Q: What does PBEsol give for Al4NiSi (P4/mmm) (lattice parameters set to PtAl4Si values)?
A: The lowest q = 0 optical phonon frequency ν_opt (minus sign if imaginary) is 146.3 cm^-1.

Task: estimate the HSE06 result for the Cd2CuGaTe4(110) surface (I-42m) (Cd2Te2 termination above CuGaTe2, from the bulk band edges).
Answer: surface IP 5.41 eV

Q: What does r2SCAN give for BiSb2Zr2 (P4/mbm)?
A: The DOS at the Fermi level is 0.48 per eV per atom.

Task: estimate the LAK result for Al2Pd5Y (I4/mmm) (at p = 15 GPa).
Answer: density of states within about 0.2 eV of the Fermi energy 0.235 states/eV per atom

Task: estimate the r2SCAN+SOC result for Mo on the Ta site in IrRuScTa (F-43m) (site fraction 1/8).
Answer: density of states within about 0.4 eV of the Fermi energy 0.793 states/eV per atom

Q: What does SCAN+rVV10 give for Sb2Se (P4/nmm)?
A: The atomic volume is 26.9 Å3/atom.

Task: estimate the r2SCAN+U result for HfWO4 (Cmmm).
Answer: net spin moment 0.00 μB/atom

Task: estimate the r2SCAN+rVV10 result for the (012) surface of NaSrPS4 (P21/m).
Answer: surface energy 0.31 J m-2

Q: What does HSE06 give for BK2LiO3 (C2)?
A: The computed band gap is 5.52 eV.

Q: What does r2SCAN+rVV10 with HSE06 band edges give for LiCl(100) contacted by Ni3B(011) (remark: this method failed a lab check: a barrier's change between two metals on one substrate)?
A: The Schottky barrier Φ_n is 3.88 eV and the Schottky barrier Φ_p is 4.01 eV.

Task: estimate the r2SCAN result for C2Hf3In2V (P3m1).
Answer: shear modulus 98.3 GPa, Young's modulus 236 GPa, ν 0.20, D_calc 10.5 g/cm3, bulk modulus 130 GPa and universal anisotropy index A^U 0.02

Task: estimate the PBEsol result for Ba2CrF6 (Cmce).
Answer: atomic volume 15.5 Å3/atom

Task: estimate the GW (G0W0 from r2SCAN) result for ullmannite-type IrSSb (start: r²SCAN).
Answer: computed band gap 2.02 eV

Task: estimate the PBEsol result for GaNi2O6P (R3).
Answer: B_0 208 GPa

Task: estimate the r2SCAN result for CuNi8 (I4/mmm).
Answer: net spin moment 0.63 μB/atom

Q: What does r2SCAN+rVV10 give for ordered Cs2In1.5Al0.5SiP4 (P222)?
A: The net spin moment is 0.00 μB/atom.